{"compound": "intermetallic Ag5PdSn2", "space_group": "Pmm2", "method": "SevenNet-l3i5 (machine-learned potential)", "unit-cell volume (Z = 1) [Å³]": 151.0}
{"compound": "rubidium barium palladium sulfide (RbBaPdS7)", "space_group": "C2/m", "method": "r2SCAN+rVV10", "unit cell volume (Z = 4) [Å³]": 1023}
{"compound": "intermetallic HfZr2Rh3", "space_group": "Immm", "method": "PET-MAD-S 1.6 (machine-learned potential)", "conventional cell volume (Z = 2) [Å³]": 215.5}
{"compound": "anti-PbCl2-type caesium sulphide", "method": "DFT (PBE)", "cell volume [Å³]": 507.6, "number of atoms in the cell": 12}
{"compound": "anti-Ruddlesden-Popper Ca4P2O", "method": "r2SCAN+rVV10", "cell volume [Å³]": 299.9, "number of formula units Z": 2}
{"compound": "monoclinic molybdenum dioxide", "space_group": "P21/c", "method": "DFT (PBEsol)", "unit cell volume [Å³]": 130.1, "number of formula units Z": 4, "volume per atom [Å³]": 10.84}
{"compound": "K2PI5", "space_group": "I4mm", "method": "mBEEF", "volume of the unit cell [Å³]": 711.1, "number of atoms in the cell": 16}
{"compound": "BaO2 (barium peroxide)", "space_group": "Immm", "method": "DFT (r2SCAN)", "unit-cell volume (Z = 2) [Å³]": 109.8, "volume per atom [Å³]": 18.30}
{"compound": "hafnium titanium nitride (Hf2TiN2)", "space_group": "C2/m", "method": "DFT (r2SCAN)", "cell volume [Å³]": 260.5, "number of atoms in the cell": 20}
{"compound": "ordered CaI0.5Cl1.5", "space_group": "Cm", "method": "r2SCAN+rVV10", "conventional cell volume [Å³]": 756.7, "number of atoms in the cell": 24}
{"compound": "ordered SiSe1.75S0.25", "space_group": "P3m1", "method": "PET-OMat-S+D3(BJ) (machine-learned potential)", "unit-cell volume (12 atoms) [Å³]": 253.6}
{"compound": "tantalum gallium arsenide (TaGaAs)", "space_group": "C2", "method": "DFT (PBE)", "unit cell volume (Z = 6) [Å³]": 300.9}
{"compound": "Ag3Zn2In", "space_group": "P-3m1", "method": "DFT (r2SCAN)", "unit cell volume [Å³]": 101.8, "number of formula units Z": 1}
{"compound": "uranium ruthenium silicide (URu2Si2)", "space_group": "I4/mmm", "method": "HSEsol", "conventional cell volume (Z = 2) [Å³]": 161.0}
{"compound": "Bi2MgPtO6", "space_group": "P21/c", "method": "DFT (r2SCAN)", "cell volume V [Å³]": 251.6, "number of atoms in the cell": 20}
{"compound": "ordered GaP0.6As0.4", "space_group": "Cm", "method": "PET-OMat-S (machine-learned potential)", "volume of the unit cell [Å³]": 439.5, "number of atoms in the cell": 20}
{"compound": "AlNaSeS", "space_group": "Cc", "method": "r2SCAN+rVV10", "unit cell volume (16 atoms) [Å³]": 380.5}
{"compound": "A15 triniobium aluminide", "space_group": "Pm-3n", "method": "rev-vdW-DF2", "cell volume V (8 atoms) [Å³]": 138.2}
{"compound": "ZnAg2GeTe4", "space_group": "I-4", "method": "r2SCAN+rVV10", "cell volume V [Å³]": 479.4, "number of atoms in the cell": 16, "volume per atom [Å³]": 29.96}
{"compound": "C9H5N", "space_group": "P-1", "method": "r2SCAN+D3(BJ)", "unit cell volume [Å³]": 324.9, "number of atoms in the cell": 30}
{"compound": "intermetallic Ir3PtNi2", "space_group": "P3m1", "method": "DFT (PBEsol)", "volume of the conventional unit cell (6 atoms) [Å³]": 79.74}
{"compound": "zinc bismuth phosphide (ZnBiP)", "space_group": "P3m1", "method": "MACE-MPA-0 (machine-learned potential)", "unit cell volume (Z = 1) [Å³]": 66.34}
{"compound": "NaBiS2 (sodium bismuth sulfide)", "space_group": "P4/mmm", "method": "DFT (PBE)", "unit cell volume [Å³]": 93.71, "number of atoms in the cell": 4}
{"compound": "intermetallic AgCuPt", "space_group": "F-43m", "method": "DFT (PBEsol)", "volume of the unit cell (Z = 4) [Å³]": 194.3, "volume per atom [Å³]": 16.19}
{"compound": "Zn4Cd2SOTe4", "space_group": "C2", "method": "DFT (PBEsol)", "unit-cell volume (24 atoms) [Å³]": 596.1}
{"compound": "3R-MoS2", "space_group": "R3m", "method": "PBE+rVV10L", "cell volume V (hexagonal axes) [Å³]": 163.4, "number of formula units Z": 3}
{"compound": "Ta", "space_group": "Im-3m", "method": "PET-OMat-S (machine-learned potential)", "volume of the unit cell (2 atoms) [Å³]": 36.50}
{"compound": "ZnCdSi2Sb4", "space_group": "I-4", "method": "hybrid DFT (HSE06)", "unit cell volume [Å³]": 462.5, "number of formula units Z": 2}
{"compound": "ZnB2Se4", "space_group": "I-4", "method": "DFT (PBEsol)", "volume of the unit cell (Z = 2) [Å³]": 255.1}
{"compound": "indium aluminum oxide (InAlO3)", "space_group": "Pm-3m", "method": "DFT (r2SCAN)", "volume of the unit cell [Å³]": 49.29, "number of atoms in the cell": 5, "volume per atom [Å³]": 9.858}
{"compound": "lithium manganese selenide (LiMnSe2)", "space_group": "I-42d", "method": "DFT (r2SCAN)", "unit cell volume (Z = 4) [Å³]": 381.0}
{"compound": "TiMnLaSrO6", "space_group": "P2/c", "method": "r2SCAN+U", "volume of the conventional unit cell [Å³]": 480.0, "number of formula units Z": 4}